crystal, space group, method, result
NiMnTi2O6, "R3, no. 146", r2SCAN+U, in-plane (ab) hole effective mass 7.6 mₑ
MnAl4, "Cm, no. 8", r²SCAN, single-crystal elastic constant C46 -5.5 GPa